{"compound": "La₄In₅Ge₂", "space_group": "P2/m", "method": "DFT (r2SCAN)", "Drude plasma frequency [eV]": 2.88, "Fermi velocity v_F (rms) [×10⁵ m/s]": 4.12, "resistivity–mean free path product (ρλ) [×10⁻¹⁶ Ω m²]": 26.5, "ω_p,min [eV]": 2.60, "ω_p,max [eV]": 3.15, "figure of merit ρλ along the optimal transport axis [×10⁻¹⁶ Ω m²]": 23.0}
{"compound": "Fe₃Te₄", "space_group": "C2/c", "method": "DFT (r2SCAN)", "largest atomic magnetic moment [Bohr magnetons]": 3.21, "saturation magnetic polarisation J_s [T]": 0.00, "magnitude of the spin polarisation P at the Fermi energy [%]": 0.00, "energetic preference for ferromagnetism over the lowest-lying alternative ordering [meV per magnetic atom]": -98}
{"compound": "Na₅LiCl₆", "space_group": "C2/m", "method": "DFT (r2SCAN)", "m_h* at 13° from [101] [m_e]": 2.7, "m_h* at 13° from [101̄] [m_e]": 3.0, "hole effective mass along [010] [m_e]": 3.3}
{"compound": "CaBi2O5", "space_group": "C2/c", "method": "DFT (r2SCAN)", "average electron effective mass [m_e]": 2.40}
{"compound": "orthorhombic SrSi₆N₈(010)/monoclinic TaON(100) stack", "method": "r2SCAN+rVV10", "interface separation energy [J/m^2]": 2.11, "shortest interatomic distance across the interface [Å]": 1.64, "interface dipole Δ [eV]": -0.0917}
{"compound": "TiNbCr₄", "space_group": "F4̄3m", "method": "DFT (r2SCAN)", "volumetric mass density [g/cm^3]": 7.157, "mean NN distance [Å]": 2.567, "a [Å]": 6.866, "mean Ti-site bond distance (CN = 16) [Å]": 2.878}
{"compound": "Sn₄Se₃S₂", "space_group": "C2/m", "method": "r2SCAN+rVV10", "Drude plasma frequency [eV]": 2.62, "Fermi velocity v_F (rms) [×10⁵ m/s]": 4.52, "resistivity–mean free path product (ρλ) [×10⁻¹⁶ Ω m²]": 34.7, "ω_p,min [eV]": 2.19, "ω_p,max [eV]": 2.95, "figure of merit ρλ along the optimal transport axis [×10⁻¹⁶ Ω m²]": 29.1}
{"compound": "Zn4SeS3", "space_group": "Pmm2", "system": "temperature: 600, bands: hse06, carriers: holes, doping: 19", "method": "r2SCAN's bands fitted to HSE06's (with spin-orbit coupling)", "E_g of the adopted band structure in HSE06 with spin-orbit interaction [eV]": 2.97}
{"compound": "K2HfSeS2", "space_group": "Cmcm", "method": "hybrid DFT (HSE06)", "calculated lowest direct bandgap [eV]": 2.38, "calculated E_g^SOC [eV]": 2.37, "calculated minimum vertical band gap in the presence of SOC [eV]": 2.37}
{"compound": "Th3Te3H3IBr2", "space_group": "Cm", "method": "r2SCAN+D3(BJ)", "remark": "without LO-TO splitting", "top zone-centre optical mode [cm⁻¹]": 1022}
{"compound": "Ge₀.₉₇₆Zr₀.₀₂₄O₂", "space_group": "P4₂/mnm", "system": "randomly mixed alloy", "method": "hybrid DFT (HSE06)", "calculated band-gap energy [eV]": 3.74}
{"compound": "FePO₄·H₂O", "space_group": "C2/c", "method": "r2SCAN+U", "average frequency weighted by the Fe partial VDOS [cm⁻¹]": 248, "average frequency weighted by the H partial VDOS [cm⁻¹]": 1638, "average frequency weighted by the P partial VDOS [cm⁻¹]": 635, "average frequency weighted by the O partial VDOS [cm⁻¹]": 502}